DFT results

Tl3AcSc2Se6 (C2/m) was studied in r2SCAN+rVV10, where its electric field gradient V_zz at Sc equals 0.41 ×10²¹ V/m², its electric field gradient asymmetry η at the scandium nucleus equals 0.08, its Sc quadrupolar coupling magnitude equals 2.21 MHz, its highest Sc NQR frequency equals 0.472 MHz, its electric field gradient V_zz at Ac equals 14.9 ×10²¹ V/m² and its electric field gradient asymmetry η at the actinium nucleus equals 0.40. AgHg6F12 (R-3) was studied in r2SCAN meta-GGA, where its electric field gradient V_zz at Ag equals 8.50 ×10²¹ V/m² and its electric field gradient asymmetry η at the silver nucleus equals 0.00. Within r2SCAN+rVV10, SrAu2Bi2 (I4/mmm) is found to have an electric field gradient V_zz at Sr of 3.77 ×10²¹ V/m², an electric field gradient asymmetry η at the strontium nucleus of 0.00, a Sr quadrupolar coupling magnitude of 27.8 MHz, a highest Sr NQR frequency of 4.63 MHz, an electric field gradient V_zz at Bi of -38.8 ×10²¹ V/m² and an electric field gradient asymmetry η at the bismuth nucleus of 0.00. Within r2SCAN+rVV10, AgSc5Se8 (F-43m) is found to have an electric field gradient V_zz at Ag of 0.00 ×10²¹ V/m². TiVSi (Pnma) was studied in r2SCAN meta-GGA, where its electric field gradient V_zz at Ti equals 1.50 ×10²¹ V/m², its electric field gradient asymmetry η at the titanium nucleus equals 0.04, its Ti quadrupolar coupling magnitude equals 8.94 MHz, its highest Ti NQR frequency equals 1.91 MHz, its electric field gradient V_zz at V equals -2.41 ×10²¹ V/m² and its electric field gradient asymmetry η at the vanadium nucleus equals 0.07. Within r2SCAN meta-GGA, TiZn6Al (Cmmm) is found to have an electric field gradient V_zz at Ti of 2.66 ×10²¹ V/m², an electric field gradient asymmetry η at the titanium nucleus of 0.98, a Ti quadrupolar coupling magnitude of 15.9 MHz, a highest Ti NQR frequency of 3.06 MHz, an electric field gradient V_zz at Al of 3.38 ×10²¹ V/m² and an electric field gradient asymmetry η at the aluminum nucleus of 0.07. Within r2SCAN+rVV10, NaSn3SbTe5 (R3m) is found to have an electric field gradient V_zz at Na of -0.094 ×10²¹ V/m², an electric field gradient asymmetry η at the sodium nucleus of 0.00, a Na quadrupolar coupling magnitude of 0.235 MHz and a highest Na NQR frequency of 0.118 MHz. Within r2SCAN meta-GGA, CaRh2Al (P4/mmm) is found to have an electric field gradient V_zz at Al of -0.72 ×10²¹ V/m², an electric field gradient asymmetry η at the aluminum nucleus of 0.00, an Al quadrupolar coupling magnitude of 2.55 MHz and a highest Al NQR frequency of 0.766 MHz. MgHf2Zr2 (C2/c) was studied in r2SCAN meta-GGA, where its electric field gradient V_zz at Mg equals 1.25 ×10²¹ V/m², its electric field gradient asymmetry η at the magnesium nucleus equals 0.19, its Mg quadrupolar coupling magnitude equals 6.04 MHz, its highest Mg NQR frequency equals 1.80 MHz, its electric field gradient V_zz at Hf equals -9.92 ×10²¹ V/m² and its electric field gradient asymmetry η at the hafnium nucleus equals 0.99. K7SrY2B15O30 (R32) was studied in r2SCAN meta-GGA, where its electric field gradient V_zz at Sr equals -12.5 ×10²¹ V/m², its electric field gradient asymmetry η at the strontium nucleus equals 0.00, its Sr quadrupolar coupling magnitude equals 92.4 MHz, its highest Sr NQR frequency equals 15.4 MHz, its electric field gradient V_zz at Y equals -3.83 ×10²¹ V/m² and its electric field gradient asymmetry η at the yttrium nucleus equals 0.00. Within r2SCAN meta-GGA, La2RuIrB2N2 (P-4m2) is found to have an electric field gradient V_zz at N of -0.56 ×10²¹ V/m², an electric field gradient asymmetry η at the nitrogen nucleus of 0.10, a N quadrupolar coupling magnitude of 0.278 MHz and a highest N NQR frequency of 0.215 MHz. Within r2SCAN meta-GGA, Mg2Rh5Ge (Pbam) is found to have an electric field gradient V_zz at Mg of 0.55 ×10²¹ V/m², an electric field gradient asymmetry η at the magnesium nucleus of 0.72, a Mg quadrupolar coupling magnitude of 2.65 MHz, a highest Mg NQR frequency of 0.733 MHz, an electric field gradient V_zz at Ge of 3.89 ×10²¹ V/m² and an electric field gradient asymmetry η at the germanium nucleus of 0.38.